Computed values

GaAlNSb (Pmm2, orthorhombic) was studied in PBEsol, where its cell volume V equals 72.90 Å³ and its number of atoms in the cell equals 4.
Within PET-OMAD-S (machine-learned potential), Sn₄Hg₃PbSe₂Te₆ (Pm, monoclinic) is found to have a volume of the unit cell (Z = 1) of 456.8 Å³.